First-principles data

r²SCAN run on ZrAl4GeO10 (Amm2, no. 38) finished: theoretical density = 4.271 g/cm3, ⟨d_NN⟩ = 1.853 Å, a = 9.905 Å, b = 3.588 Å, c = 9.447 Å, ⟨d_NN⟩ (Ge site, 6-fold coordination) = 1.921 Å
optB88-vdW run on ordered In0.5Ga0.5As (P3m1, no. 156) finished: wavenumber of the lowest-lying optical phonon at the Brillouin zone centre (negative if imaginary) = 42.91 cm^-1
r2SCAN+rVV10 run on GaAs(110) (F-43m)/V2MoO8(010) (Cmm2) junction finished: interfacial work of separation = 0.95 J/m^2, closest atomic contact across the interface = 1.82 Å
r2SCAN+rVV10 run on MnCd2Te3 (P3m1, no. 156) finished: energy separation to the next valence band of the same spin = 0.01 eV
r2SCAN+U run on NbCoLaCaO6 (Pc, no. 7), at 600 K finished: lattice thermal conductivity along the a axis within a single 100 nm grain = 1.7 W/(m K), κ_L ∥ b (within one 100 nm grain) = 1.5 W/(m K), c-axis κ_ph within one 100 nm crystallite = 1.6 W/(m K)
HSE run on In2Y4O (P21/m, no. 11) finished: computed band gap E_g = 0.0 eV
r²SCAN run on AgRh2Mg8 (C2/m, no. 12) finished: color coordinate L* = 82, CIELAB a* = -2, colour coordinate b* = 0.00, CIELAB chroma C* = 2
HSE run on B-Ta2O5 (C2/c), Ce on Ta's site finished: (-1/+1) charge transition level above the VBM = 1.00 eV, (-1/+1) charge transition level below the CBM = 3.70 eV, (-2/-1) charge transition level above the VBM = 3.64 eV, (-2/-1) charge transition level below the CBM = 1.06 eV
r²SCAN run on BiRhBa (Pnma, no. 62) finished: mean atomic volume = 27 Å³ per atom
r²SCAN run on LiCaIrH6 (F-43m) finished: density of states effective mass for electrons = 1.1 m0, N_c at 300 K = 2.8e+19 cm⁻³, energy offset of the second conduction band from the first = 2.78 eV, hole effective mass = 18 m0, splitting of the top two valence bands = 0.00 eV
GGA-PBEsol run on V2BeO6 (C2, no. 5), neutral missing O atom (Va_{O}) (site 1 of 3), 36-atom cell finished: total spin moment per cell = 2 μB
HSE run on SnHgRa2 (Fm-3m, no. 225) finished: computed smallest direct gap = 0.80 eV, computed band gap in the presence of spin-orbit coupling = 0.30 eV, computed E_g^dir (with SOC) = 0.68 eV